Cl$_{24}$Li$_{6}$NaPb$_{8}$ (C2) by HSE06 => unit cell volume (156 atoms) 4515 Å³
AlK$_{2}$O$_{6}$Ta (I4/mmm) by r2SCAN+D3(BJ)-ATM+SOC => unit cell volume 236.5 Å³, number of formula units Z 2, volume per atom 11.83 Å³
AlIn$_{4}$Ti$_{5}$ (P4/mmm) by r2SCAN => conventional cell volume (10 atoms) 185.3 Å³
AuB$_{2}$Rh$_{5}$Sc$_{2}$ (P4/mmm) by r2SCAN => cell volume V 141.0 Å³, number of formula units Z 1